{"compound": "Y2Au3Zn", "space_group": "No. 69", "method": "r2SCAN", "spectral position of the reflectivity minimum [nm]": 400, "reflectance R(λ_dip) [%]": 30}
{"compound": "γ-CaSO4", "space_group": "No. 181", "system": "hole transport", "method": "HSE06 + SOC", "Seebeck coefficient α for a doping density of 1e+18/cm³ at 300 K [μV K⁻¹]": 666, "Seebeck coefficient α for a doping density of 1e+19/cm³ at 300 K [μV K⁻¹]": 468, "Seebeck coefficient α for a doping density of 1e+20/cm³ at 300 K [μV K⁻¹]": 274, "Seebeck coefficient α for a doping density of 1e+21/cm³ at 300 K [μV K⁻¹]": 110}
{"compound": "Zn3B7O13Cl", "space_group": "No. 219", "method": "HSE06", "calculated bandgap energy [eV]": 6.82}
{"compound": "SrCaZn2As3", "space_group": "No. 2", "system": "neutral Ca vacancy defect (v(Ca)), 28-atom cell, from the pure elements", "method": "PBEsol", "defect formation energy [eV]": 3.67}